Computed values

## MgZn2HgSeTe3 in Pm
PBEsol+D3(BJ) results
remark: doubtful: it includes the strain energy of another functional's geometry
energy of mixing from MgZn3SeTe3 and MgHg3SeTe3 in the Pmm2 structure: 3.786 meV/atom